Calculated properties

K3CeTa2O9 (P-3m1)
functional: r²SCAN
density of states at the Fermi level with spin-orbit coupling: 0.35 per eV per atom

ScPtP (P21/m, #11)
functional: r²SCAN
density of states at the Fermi level with spin-orbit coupling: 0.20 per eV per atom
cohesive energy with SOC: 5.51 eV/atom

RbTl2MnI6 (P1)
functional: r²SCAN+U+rVV10
density of states at the Fermi level with spin-orbit coupling: 0.24 per eV per atom

CuTeSe3 (P-1)
functional: r²SCAN+rVV10
density of states at the Fermi level with spin-orbit coupling: 0.35 per eV per atom

Ti3NbSn2N2 (P3m1, #156)
functional: r²SCAN
density of states at the Fermi level with spin-orbit coupling: 0.58 per eV per atom

Sc4SbTe3 (Cmmm, #65)
functional: r²SCAN+rVV10
density of states at the Fermi level with spin-orbit coupling: 0.61 per eV per atom

AuSn2Sb (R3m, #160)
functional: r²SCAN+rVV10
density of states at the Fermi level with spin-orbit coupling: 0.26 per eV per atom

As2Te5 (C2/m, #12)
functional: r²SCAN+rVV10
density of states at the Fermi level with spin-orbit coupling: 0.04 per eV per atom

Nb2Pd4Pt (C2/m, #12)
functional: r²SCAN
density of states at the Fermi level with spin-orbit coupling: 0.77 per eV per atom

Co3AuN (Pm-3m)
functional: r²SCAN
density of states at the Fermi level with spin-orbit coupling: 0.36 per eV per atom

ThRhH6 (R-3m, #166)
functional: r²SCAN
density of states at the Fermi level with spin-orbit coupling: 0.24 per eV per atom

Sc3Ni2Sn4 (C2/m)
functional: r²SCAN
density of states at the Fermi level with spin-orbit coupling: 0.51 per eV per atom

CrPt6Ga (P4/mmm, #123)
functional: r²SCAN
density of states at the Fermi level with spin-orbit coupling: 1.10 per eV per atom

Cu2ZnSnSe4 (I-42m, #121)
functional: r²SCAN
density of states at the Fermi level with spin-orbit coupling: 0.00 per eV per atom

BaAuGe2 (Cmcm, #63)
functional: r²SCAN
density of states at the Fermi level with spin-orbit coupling: 0.40 per eV per atom

Rh2Ir3Cu (C2/c, #15)
functional: r²SCAN
density of states at the Fermi level with spin-orbit coupling: 1.12 per eV per atom
cohesive energy with SOC: 5.57 eV/atom

CaPtIn3 (I4mm, #107)
functional: r²SCAN
density of states at the Fermi level with spin-orbit coupling: 0.48 per eV per atom

Au8Ga2Si (C2/m)
functional: r²SCAN
density of states at the Fermi level with spin-orbit coupling: 0.28 per eV per atom

LaPt3B (P4mm, #99)
functional: r²SCAN
density of states at the Fermi level with spin-orbit coupling: 0.12 per eV per atom
cohesive energy with SOC: 6.03 eV/atom

YPt4Ag (F-43m)
functional: r²SCAN
density of states at the Fermi level with spin-orbit coupling: 0.77 per eV per atom

Ba2Au4GaGe3 (P-4m2, #115)
functional: r²SCAN
density of states at the Fermi level with spin-orbit coupling: 0.43 per eV per atom

La6Ge2Te3S (C2/m, #12)
functional: r²SCAN+rVV10
density of states at the Fermi level with spin-orbit coupling: 0.37 per eV per atom

LiUTa2N4 (P2/m)
functional: r²SCAN
density of states at the Fermi level with spin-orbit coupling: 0.34 per eV per atom

Mg4HfIn5 (P4/mmm, #123)
functional: r²SCAN
density of states at the Fermi level with spin-orbit coupling: 0.44 per eV per atom